YCo2SiSb in I4mm by HISS => density of states N(E) averaged over approximately E_F ± 0.2 eV 0.285 states/eV per atom, spin polarization near the Fermi level -59.98 %, largest single-site spin moment (m_max) 1.812 Bohr magnetons
WCr4Ga in F-43m by r2SCAN meta-GGA => L* value 82, a* (CIELAB colour) -1, b* (CIELAB color) -1, CIELAB chroma C* 2
scheelite-type KIO4 by HSEsol => calculated electronic band gap 4.54 eV
monoclinic YO(OH) by r2SCAN meta-GGA => hole effective mass along [100] 0.97 m0, m_h* along b 1.4 m0, hole effective mass m_h* normal to the (001) plane 16 m0
Mg4TeSe3 in Pm-3m, +2% biaxial strain in the (111) plane by HISS => mean atomic volume 22.5 Å^3/atom
Pd5Au2Bi in I4/mmm by r2SCAN meta-GGA => mean Bader basin volume V_Bader of Pd 15.9 Å3, mean Bader basin volume V_Bader of Au 17.7 Å3, mean Bader basin volume V_Bader of Bi 18.4 Å3
K4Nb2S11 in Pca21 by r2SCAN+rVV10 => per-atom electron population of the occupied K(3p) states 6.0, occupied K 3p band center relative to the valence band maximum -13.28 eV, per-atom electron population of the occupied Nb(4d) states 3.9, per-atom electron population of the occupied S(3p) states 4.5, occupied S 3p band center relative to the valence band maximum -2.69 eV
Ti2RuS4 in C2/m by HSE06 hybrid DFT => calculated electronic band gap 0.00 eV
In2MoO6 in P321 by r2SCAN meta-GGA => density 6.37 g/cm3, energy relative to the most stable decomposition products 51 meV per atom, cohesive energy 4.95 eV per atom
Ba2YCoO5 in P2_1 by r2SCAN+U shifted to the HSE06 gap => refractive index for 589 nm light polarised parallel to the b-axis 2.01, refractive index at 6° from [001] at a wavelength of 589 nm 2.01, refractive index at 589 nm nearly normal to the bc plane 2.07
Y4MgRh2Cu in P4/mmm by r2SCAN meta-GGA => DOS(E_F) 0.59 per eV per atom
La2Rh in Pnma by r2SCAN meta-GGA => enthalpy of formation -0.61 eV per atom
CuIr2O6 in P42/mnm, neutral O vacancy, site 4f at 0.31 0.31 0, O-rich by r2SCAN meta-GGA => E_f (unrelaxed) 3.14 eV, change in net magnetic moment 0.0 Bohr magnetons
RbCo2SbBr8 in R-3 by r2SCAN+U+rVV10 => calculated electronic band gap 2.46 eV
Pnma TiSi(001) covered by P-3m1 Sb2Te(0001) by r2SCAN+rVV10 => work of separation 0.985 J m-2, minimum distance across the interface d_min 2.71 Å, ΔΦ (Sb2Te relative to TiSi) 0.257 eV
Lu3Pt4 in R-3 by r2SCAN meta-GGA => density 16.04 g/cm3, energy relative to the most stable decomposition products -5 meV per atom, cohesive energy 6.43 eV per atom, electronic DOS g(E_F) 0.33 per eV per atom
CaLa2S4 in Pnma by r2SCAN+rVV10 => mean Bader charge on calcium atoms 1.56 e, mean Bader charge on lanthanum atoms 1.92 e, mean Bader charge on sulfur atoms -1.35 e
M'-LuTaO4 in P2/c, +1.5% biaxial strain in the (010) plane by HSE06+BSE (remark: doubtful) => E_B of the lowest-lying direct exciton 1.041 eV, lowest optically allowed excitonic transition energy 5.127 eV
YNi2Sb in P6_3/mmc by DFT (PBEsol) => density of states N(E) averaged over approximately E_F ± 0.4 eV 0.645 states/eV per atom
F-43m SiC(110)/P2_1/m PbTi3O7(100) by r2SCAN+rVV10 with HSE06 band edges => valence band lineup (SiC measured from PbTi3O7) 0.73 eV, conduction band lineup (SiC measured from PbTi3O7) -0.33 eV
YSc(101) surface in Pmma, outermost layer Sc, subsurface Y by r2SCAN meta-GGA => direction-averaged surface stress (tensile positive) 0.5 N/m
C12H16NiO2S8 in P-1 by r2SCAN+rVV10 => elastic modulus c24 -6.5 GPa, elastic modulus c25 4.4 GPa, elastic modulus c26 -4.5 GPa, elastic modulus c34 -2.5 GPa, elastic modulus c35 -1.3 GPa, elastic modulus c36 -1.5 GPa
Y2IrSi in Amm2 by r2SCAN meta-GGA => L* value 79, a* (CIELAB colour) 1, b* (CIELAB color) 0.00, CIELAB chroma C* 1
hydrogen interstitial at the NiSi2(001)/Si(001) interface, 1.69×10¹⁴ per cm² by HSE06 hybrid DFT (remark: another sort of site lies lower; an idealized interface; the same calculation in r2SCAN failed its lab check) => energy change on moving the impurity from bulk silicon to the interface -1.49 eV, interface segregation energy with respect to a bulk-like site in NiSi2 -1.43 eV, E(impurity in NiSi2) − E(impurity in Si) -0.06 eV, electron Schottky barrier height shift, doped minus undoped -0.08 eV
Ba2Cu2TeSeF2 in P4mm by r2SCAN meta-GGA => mean Bader basin volume V_Bader of Ba 24.6 Å3, mean Bader basin volume V_Bader of Cu 14.9 Å3, mean Bader basin volume V_Bader of Te 35.6 Å3, mean Bader basin volume V_Bader of Se 29.4 Å3, mean Bader basin volume V_Bader of F 14.9 Å3
Sn4HfZr3S12 in Pm by HSE06 hybrid DFT => mean atomic volume 25.2 Å^3/atom
K2AgF4 in Cmce by r2SCAN meta-GGA => convex hull distance ΔE_hull 20 meV per atom, cohesive energy 3.44 eV per atom, density 3.54 g/cm3
Ca4MgAu in F-43m by r2SCAN meta-GGA => density 3.24 g/cm3, energy relative to the most stable decomposition products -1 meV per atom, cohesive energy 2.61 eV per atom, electronic DOS g(E_F) 0.92 per eV per atom
Ca2Pd3GaAl4 in P-4m2 by r2SCAN meta-GGA => shear modulus μ 22.7 GPa, tensile modulus 62.7 GPa, Poisson's ratio 0.38, density 5.03 g/cm3, bulk modulus under hydrostatic loading 85.4 GPa, universal anisotropy 0.25
LaAlF6 in Fm-3m, -1% uniaxial strain along [110] by rSCAN (remark: doubtful) => directionally averaged hole effective mass (harmonic mean) 5.740 m0
OsSbSe in P2_1/c, holes in the valence band by r2SCAN + SOC (remark: The undoped crystal's own electrons and holes change the coefficient by 10 μV/K or more up to 10¹⁸ per cm³ at 900 K, and the second set's often at heavier doping and lower temperature too. Those values hang on the gap, and on giving electrons and holes the same relaxation time. r2SCAN usually makes a gap too narrow. HSE06 gives these bands a gap of 1.63 eV) => largest ratio of power factor to scattering time at room temperature 20 ×10¹⁰ W/(m K² s), largest ratio of power factor to scattering time at 600 K 35 ×10¹⁰ W/(m K² s), largest ratio of power factor to scattering time at 900 K 39 ×10¹⁰ W/(m K² s)
BaMgPt2Sn in I-4m2 by r2SCAN meta-GGA => Drude plasma energy ħΩ_p 4.74 eV, root-mean-square Fermi velocity 6.37 ×10⁵ m/s, ρλ 14.3 ×10⁻¹⁶ Ω m², minimum plasma energy ħω_p 3.88 eV, Drude plasma energy (maximum over directions) 5.11 eV, product of bulk resistivity and mean free path (ρ_0λ) along the optimal axis 11.9 ×10⁻¹⁶ Ω m²